Crystal	Space group	Method	Mean imaginary part of the interband dielectric function from 800 to 2500 nm
Cu$_4$Au$_3$In	Pmma	DFT (r2SCAN)	34
Sr2Pd3ZnSb4	P-4m2	DFT (r2SCAN)	27
SrPt$_4$Si$_4$	I422	DFT (r2SCAN)	13
NbMoB$_2$	Pmc2$_1$	DFT (r2SCAN)	41
Pd2Cu2Ag3	Cmmm	DFT (r2SCAN)	24
Ta2Ni3Rh3	Pmmm	DFT (r2SCAN)	32
AmAgZnP2	P3m1	DFT (r2SCAN)	7.2
La$_2$PdSn$_2$	C2/m	DFT (r2SCAN)	23
Ti$_3$Co$_2$Al	P4/mmm	DFT (r2SCAN)	31
Sr2Ir2Ga2B	C2/m	DFT (r2SCAN)	19
TaNi3	P21/m	DFT (r2SCAN)	34
Mg$_2$RhIn	I$\bar{4}$m2	DFT (r2SCAN)	14
Au10In3	P63/m	DFT (r2SCAN)	38
Ti$_4$ZnGe$_7$	I$\bar{4}$m2	DFT (r2SCAN)	34
Y2Co3Ru	P63/mmc	DFT (r2SCAN)	45
Zr$_2$TiIr$_9$	P4/mmm	DFT (r2SCAN)	37